DFT results

| Compound | Space group | Functional | Result |
|---|---|---|---|
| Ga$_6$PdLi | #123 | PBE | cell volume (8 atoms) 151.9 Å³ |
| CrNi$_2$O$_5$ | #141 | r²SCAN+U | cell volume (32 atoms) 370.9 Å³; volume per atom 11.59 Å³ |
| B2 PdLu | - | PBE | cell volume (Z = 1) 41.08 Å³ |
| HgCs$_2$S$_2$ | #12 | r²SCAN+rVV10 | cell volume 367.3 Å³; number of formula units Z 2 |
| Cu2GeP2 | I-42d | r2SCAN | cell volume (20 atoms) 327.0 Å³ |
| BaH$_2$CdO$_2$Cl$_2$ | #156 | mBEEF | cell volume (Z = 1) 149.2 Å³ |
| andalusite (Al$_2$SiO$_5$) | - | HSE06 | cell volume (Z = 4) 341.8 Å³; volume per atom 10.68 Å³ |
| Zn$_2$In | #166 | r2SCAN | cell volume (hexagonal axes) 184.9 Å³; number of atoms in the cell 9 |
| Ti$_3$NbO$_8$ | #10 | GFN1-xTB (tight binding) | cell volume 113.7 Å³; number of atoms in the cell 12 |
| Mg9Ni4Al2O16 | P4/mmm | PBEsol | cell volume 286.1 Å³; number of formula units Z 1 |
| rhombohedral Sb | #166 | PET-OMAD-S (machine-learned potential) | cell volume (hexagonal axes, 6 atoms) 178.6 Å³ |
| ZrSi$_4$Ge$_5$ | #119 | PET-OMAD-S (machine-learned potential) | cell volume (20 atoms) 449.3 Å³ |
| Rb2Al2Sb2O7 | P-3m1 | r²SCAN+rVV10 | cell volume 230.1 Å³; number of formula units Z 1 |
| AgLaRb$_2$I$_6$ | #164 | optB88-vdW | cell volume (10 atoms) 431.8 Å³ |
| Ti$_4$C$_3$O | #65 | GFN1-xTB (tight binding) | cell volume (Z = 2) 156.9 Å³ |
| C$_{12}$H$_{18}$N$_6$O | #15 | r²SCAN+rVV10 | cell volume (148 atoms) 1279 Å³; volume per atom 8.640 Å³ |
| SnTl$_4$S$_3$ | #108 | r2SCAN | cell volume (32 atoms) 902.1 Å³ |
| Bi$_4$Se$_3$Te$_3$ | #10 | PET-OMAD-S+D3(BJ) (machine-learned potential) | cell volume 290.4 Å³; number of formula units Z 1 |
| GaFe$_3$N | #221 | PET-OMat-S (machine-learned potential) | cell volume (5 atoms) 51.34 Å³ |
| Si$_3$GeO$_8$ | #156 | rigid-ion Morse (force field) | cell volume 215.3 Å³; number of atoms in the cell 12 |
| Zn$_3$CdSe$_2$STe | #8 | PET-OMAD-S (machine-learned potential) | cell volume (16 atoms) 388.3 Å³; volume per atom 24.27 Å³ |
| TlGaTe2 | I4/mcm | r2SCAN | cell volume 508.2 Å³; number of formula units Z 4; volume per atom 31.76 Å³ |
| Ta4Mn7Si | P-3m1 | r2SCAN | cell volume (Z = 1) 161.5 Å³; volume per atom 13.46 Å³ |
| PdGeSb | #14 | r2SCAN | cell volume 245.8 Å³; number of formula units Z 4; volume per atom 20.48 Å³ |
| Zr$_2$C | #164 | r2SCAN | cell volume (Z = 1) 52.39 Å³ |
| Mo$_3$TaS$_8$ | #44 | r²SCAN+D3(BJ) | cell volume (Z = 2) 437.0 Å³ |
| WZnPb$_2$O$_6$ | #87 | PBEsol | cell volume 252.5 Å³; number of atoms in the cell 20 |
| Al$_2$Ba$_3$Si$_2$ | #71 | PBEsol | cell volume (Z = 2) 425.8 Å³ |
| 211 MAX phase AlV$_2$C | - | MACE-MPA-0 (machine-learned potential) | cell volume (8 atoms) 96.57 Å³ |
| V$_4$TaHf | #216 | r2SCAN | cell volume (24 atoms) 371.6 Å³ |
| WCa$_3$Rb$_4$O$_8$ | #194 | r²SCAN+rVV10 | cell volume (32 atoms) 510.7 Å³ |
| BiNbNa$_2$O$_6$ | #146 | PBEsol | cell volume (hexagonal axes) 411.6 Å³; number of atoms in the cell 30 |